Calculated properties

We ran SevenNet-l3i5 (machine-learned potential) on CsCl-type RuSc and found that its cell volume (2 atoms) is 33.21 Å³. When half-Heusler NbCoSb [F-43m] is calculated with r2SCAN meta-GGA, the cell volume (12 atoms) is 210.5 Å³. We ran r2SCAN meta-GGA on LaZrN2 [R-3m] and found that its cell volume (hexagonal axes) is 175.4 Å³ and its number of formula units Z is 3. We ran DFT (PBEsol) on natrite (Na2CO3) and found that its cell volume (Z = 4) is 274.4 Å³. We ran r2SCAN meta-GGA on BaPt5Si2 [Immm] and found that its cell volume is 284.2 Å³ and its number of formula units Z is 2. We ran PET-OMat-S (machine-learned potential) on Li5Ir6Al [Immm] and found that its cell volume (Z = 2) is 298.5 Å³. When NaLiClBr [Pmm2] is calculated with PET-OMAD-S (machine-learned potential), the cell volume is 106.9 Å³, the number of formula units Z is 1 and the volume per atom is 26.72 Å³. We ran DFT (PBEsol) on SrTi3O6 [P4/mmm] and found that its cell volume is 113.3 Å³ and its number of formula units Z is 1. When YOF [Pnma] is calculated with DFT (PBEsol), the cell volume is 161.2 Å³ and the number of formula units Z is 4. We ran MACE-MPA-0 (machine-learned potential) on NpFe2Si2 [I4/mmm] and found that its cell volume (10 atoms) is 151.2 Å³. We ran r2SCAN meta-GGA on B2CS [I-42d] and found that its cell volume is 141.1 Å³, its number of formula units Z is 4 and its volume per atom is 8.819 Å³. We ran r2SCAN meta-GGA on CrB-type ZrAl [Cmcm] and found that its cell volume is 156.8 Å³ and its number of atoms in the cell is 8. We ran DFT (PBEsol) on Mo3Ru5 [P-6m2] and found that its cell volume (8 atoms) is 112.5 Å³ and its volume per atom is 14.06 Å³. We ran r2SCAN meta-GGA on Ca2Pd6P [R-3m] and found that its cell volume (hexagonal axes) is 467.4 Å³ and its number of atoms in the cell is 27. When KSrCrF6 [P6_3] is calculated with r2SCAN+U, the cell volume (Z = 2) is 243.0 Å³. When PtPdSe3S [Cm] is calculated with r2SCAN+D3(BJ), the cell volume (Z = 2) is 259.2 Å³. When HgBH5 [C2/c] is calculated with DFT (PBEsol), the cell volume is 278.9 Å³ and the number of atoms in the cell is 28. When Hf2Pd2Sn [P4/mbm] is calculated with r2SCAN meta-GGA, the cell volume is 189.4 Å³ and the number of atoms in the cell is 10. When Gd2PdO4 [I4/mmm] is calculated with r2SCAN+rVV10, the cell volume (Z = 2) is 184.5 Å³ and the volume per atom is 13.18 Å³. We ran HSE06 hybrid DFT on PtCu [Pmma] and found that its cell volume is 54.36 Å³ and its number of formula units Z is 2. We ran DFT (PBEsol) on Y5S6 [C2/m] and found that its cell volume is 483.5 Å³ and its number of formula units Z is 2. When Ta2Ge [I4/mmm] is calculated with HSE06 hybrid DFT, the cell volume (6 atoms) is 101.7 Å³. We ran DFT (PBEsol) on L12 Pt3Zn [Pm-3m] and found that its cell volume is 58.16 Å³ and its number of atoms in the cell is 4. We ran r2SCAN meta-GGA on CaRuO3 [P6_3/mmc] and found that its cell volume is 356.8 Å³ and its number of atoms in the cell is 30.